First-principles data

Crystal; System; Method; Remark; Site-to-site standard deviation of the vertical transition level (-1 → 0) relative to the valence band maximum [eV]
glassy O60Sr20Ti20; H_i center; HSE; "this method missed its lab check; a learned potential made the glass"; 0.21